First-principles data

Task: estimate the r²SCAN result for a dilute Yb impurity in triclinic ScTi₉N₉ (P1̄, triclinic).
Answer: dissolution energy of ytterbium -0.11 eV, ΔH_sol(Yb) at saturation 0.34 eV and relaxation volume of the Yb solute 3.7 Å^3